DFT results

With r²SCAN, we obtain for CuLaRhSn₂ in P4/nmm, #129 a formation energy of -0.67 eV/atom.

With r2SCAN+rVV10, we obtain for La₃S₃Se in R3̄, #148 an interband ε2 (3 eV) of 2.1 and an interband ε2 (5 eV) of 8.1.

With WC, we obtain for F₆HfLiNa in P312, #149 (remark: doubtful) a hole mass (harmonic mean over directions) of 2.473 m_e.

With r2SCAN+U, we obtain for CsLuMnO3 in Cmcm a magnetic moment of 0.00 μB/atom.